DFT results

tetragonal Ga3CuAs2Te2 (space group P-4m2), V(Te) by r2SCAN+rVV10 with HSE06 band edges (remark: further charges may be stable) -> (-1/-2) defect level above the top of the valence band 0.20 eV, (-1/-2) defect level below the bottom of the conduction band 0.73 eV